crystal  symmetry  method  result
Ga5As3Te3  Cm  r²SCAN  cell volume V (Z = 2) 583.9 Å³
Zn2CaBa3  P4mm, #99  r2SCAN+rVV10  volume of the unit cell 234.4 Å³; number of formula units Z 1
B3 AlAs  -  LDA  volume of the unit cell (Z = 4) 179.0 Å³
CH7P7S4  Pc  r2SCAN+D3(BJ)  cell volume 675.8 Å³; number of formula units Z 2
PbCO2Cl  C2/m, #12  PBEsol  unit-cell volume 321.5 Å³; number of atoms in the cell 20
Sr2LuBiO6  P21/c  r²SCAN  volume of the conventional unit cell 290.2 Å³; number of atoms in the cell 20; volume per atom 14.51 Å³
AgIrRu2  Pmmm, #47  PBEsol  cell volume V 57.20 Å³; number of formula units Z 1
SnMgSTe  P4/mmm, #123  PBEsol  cell volume V 99.83 Å³; number of atoms in the cell 4
LiNCO  R3m, #160  PET-OMAD-S (machine-learned potential)  cell volume V (hexagonal axes, 12 atoms) 128.8 Å³
ScAgTe2  R3m  rev-vdW-DF2  unit cell volume (hexagonal axes, 12 atoms) 345.0 Å³
C10H16O4S2  P-1  r2SCAN+rVV10  unit-cell volume 283.8 Å³; number of formula units Z 1
K4Cu4AlF15  P4/m  r²SCAN  conventional cell volume 319.0 Å³; number of atoms in the cell 24; volume per atom 13.29 Å³
AcOH  R-3m  PBEsol  unit cell volume (hexagonal axes) 309.5 Å³; number of formula units Z 6; volume per atom 17.19 Å³
CrCoRbF6  C2/m, #12  r2SCAN+U  volume of the conventional unit cell (Z = 4) 546.1 Å³
IrCrTa2  P4/mmm, #123  PET-OMAD-S (machine-learned potential)  cell volume V (Z = 1) 60.53 Å³; volume per atom 15.13 Å³
MoSi2-type AlAu2  I4/mmm  PET-OMAD-S (machine-learned potential)  cell volume V 96.57 Å³; number of formula units Z 2